Calculated properties

According to r²SCAN+rVV10, Ba3SiBr2 (space group Immm) has a sunlight absorbed by an opaque piece of 74 %, a daylight through a 10 nm film of 58 %, a width of hyperbolic range of 0.00 eV and a mean interband ε2 from 800 to 2500 nm of 6.2.
According to r2SCAN meta-GGA, Ti2TaAl9 (space group Fmmm) has a density of states within about 0.4 eV of the Fermi level of 0.327 states/eV per atom.
At the DFT (PBEsol) level, the (11-22) surface of AlB2-type TaB2 (space group P6/mmm) shows a work function of 4.4 eV. In experiments on TaB2 (P6/mmm), the work function is 4.09 eV (298 K).
At the r²SCAN with spin–orbit coupling level, holes in CdSnSbAs (space group Cc) (remark: The undoped crystal's own electrons and holes change the coefficient by 10 μV/K or more up to 10¹⁹ per cm³ at 300 K, up to 10¹⁹ at 600 K and up to 10²⁰ at 900 K, and the second set's often at heavier doping and lower temperature too. Those values, of which some even have their sign reversed, hang on the gap, and on giving electrons and holes the same relaxation time. r2SCAN usually makes a gap too narrow. HSE06 gives these bands a gap of 0.09 eV) shows a Seebeck coefficient at 600 K (doping 1e+18 per cm³) of -40 μV/K, a Seebeck coefficient at 600 K (doping 1e+19 per cm³) of 139 μV/K, a Seebeck coefficient at 600 K (doping 1e+20 per cm³) of 153 μV/K and a Seebeck coefficient at 600 K (doping 1e+21 per cm³) of 65 μV/K.